The (10-11) face of Y<sub>5</sub>Pt<sub>3</sub> in #193 (Y termination above Pt) was studied in r2SCAN, where its work function Φ equals 3.0 eV.

Al on Sn's site in AgSnO(PO4) in C2/c was studied in r2SCAN with HSE06 band edges (remark: further charges may be stable), where its ZPL of the conduction-band-to-defect transition (initial charge state 0) equals 1.69 eV, its Franck–Condon relaxation energy on electron trapping by the 0 charge state equals 0.98 eV, its mean phonon energy of the q → q − 1 electron-capture transition with q = 0 equals 64 meV, its lower bound on the HR factor for electron capture at charge 0 equals 15.3, its classical CC-diagram barrier to nonradiative electron trapping by a defect of charge 0 equals 0.13 eV and its photoluminescence peak energy for radiative recombination of a conduction-band electron with the defect in charge state 0 equals 0.71 eV.

Within r2SCAN, Y<sub>2</sub>ZnSi<sub>3</sub> in #44 is found to have a L* of 78, a CIE 1976 a* coordinate of -1, a b* of 3 and a CIE 1976 a,b chroma of 3.

MnAu12Al6 in R-3 was studied in r2SCAN, where its magnetic moment per atom equals 0.2 Bohr magnetons per atom.

BaCa<sub>2</sub>RhO<sub>5</sub> in #71 was studied in r2SCAN, where its largest spin magnetic moment in an atom-centered sphere equals 0.42 Bohr magnetons.

V<sub>O</sub> migration in SnO<sub>2</sub> (rutile, doubly positive) was studied in RPA+ on r2SCAN's orbitals (remark: not checked against measurements), where its 1NN hop barrier (d = 2.61 Å) equals 0.98 eV.

YCoSi in P4/nmm was studied in r2SCAN, where its volume equals 18 Å³/atom.

cubic MgZrF<sub>6</sub> was studied in HSE06, where its electronic part of the relative permittivity (ε<sub>el</sub>) equals 1.90, its refractive index (RI) equals 1.38, its Δn equals 0.000, its reflectivity below the band gap equals 0.025 and its electronic polarizability α<sub>e</sub> equals 7.02 Å³ per formula unit.